Simulation summary

NaLiGa2Te4 in No. 82
functional: HSEsol
conventional cell volume (16 atoms): 501.9 Å³

Ge5Si8C in No. 160
functional: MACE-MPA-0 (machine-learned potential)
unit cell volume (hexagonal axes): 840.5 Å³
number of atoms in the cell: 42

In3GaTeSe3 in No. 6
functional: PET-OMat-S+D3(BJ) (machine-learned potential)
unit-cell volume: 236.4 Å³
number of formula units Z: 1

RbAu2PS4 in No. 23
functional: HISS+SOC
unit-cell volume (16 atoms): 429.9 Å³

double antiperovskite Na6OSI2
functional: PBEsol
unit cell volume (40 atoms): 968.0 Å³
volume per atom: 24.20 Å³

AuGeTaO5 in No. 15
functional: r2SCAN
volume of the conventional unit cell (32 atoms): 441.1 Å³

Cu2C in Fm-3m
functional: HSE06
unit cell volume (12 atoms): 121.7 Å³
volume per atom: 10.14 Å³

Sc3InN4 in No. 123
functional: SevenNet-0 (machine-learned potential)
cell volume V: 94.56 Å³
number of formula units Z: 1